According to r2SCAN+rVV10, 4H SiC(11-20) on P21 HfZrO4(001) [ferroelectric hafnia (100)] has an ideal work of separation of 3.91 J/m2, a shortest interatomic distance across the interface of 1.68 Å and an interface dipole potential of 0.592 eV. According to r2SCAN+rVV10, hexagonal NbB2(0001) deposited on SiC(111)B (F-43m), coincidence cell 2 (remark: this method failed a lab check: work of separation) has an ideal work of separation of 5.60 J/m2.